tetragonal OPd (#131) was studied in LDA, where its unit cell volume (4 atoms) equals 47.94 Å³ and its volume per atom equals 11.98 Å³. Within PBE, anti-CdI2-type OTi2 is found to have a unit cell volume (Z = 1) of 36.93 Å³.